Simulation summary

We ran r2SCAN on ZnCuSr2O2Se2 (P3m1) and found that its d ln μ/d ln V of the magnetic moment μ is 0.31 and its bulk modulus of elasticity is 61.9 GPa.

We ran r2SCAN+rVV10 on Sn2PbRb2Se4 (C2/m) and found that its electron DOS mass m_de is 0.75 m₀, its conduction band effective density of states N_c at 300 K is 1.6e+19 per cm³, its energy separation between the two lowest conduction bands is 0.44 eV, its effective mass of holes is 0.51 m₀, its valence band DOS mass is 2.6 m₀ and its effective density of states in the valence band at 300 K is 1.1e+20 per cm³.

When tetragonal zircon VBiO4 (biaxially strained by +2.25% in the (001) plane, cell otherwise fixed) is calculated with HSE06, the average nearest-neighbor distance is 1.836 Å, the minimum distance from V to its nearest neighbors is 1.709 Å and the largest V–ligand distance in the first coordination shell is 1.709 Å.

When In4Ag4Se5S3 (P1) is calculated with sX-LDA, the theoretical energy gap is 1.2 eV.

We ran HSE06 on a F-on-S substitution in GaCdPS (R3m) and found that its charge-state transition level (+/−) referenced to the VBM is 1.64 eV and its charge-state transition level (+/−) under the CBM is 0.49 eV.

When Hf2Sc2N3 (P-1) is calculated with r2SCAN+D3(BJ), the electronic density of states near the Fermi level (within about 0.4 eV) is 0.306 states/eV per atom.

We ran r2SCAN on the (11-20) NiPt3Co3 surface (R3m) (4.0-Å-thick slab) and found that its surface energy σ is 2.1 J/m².

When SnCa3H2 (Cmcm) is calculated with HSE06 with spin-orbit coupling, on the junction's k-mesh, the theoretical energy gap E_g of the crystal forming the junction (spin-orbit interaction included) is 0.51 eV.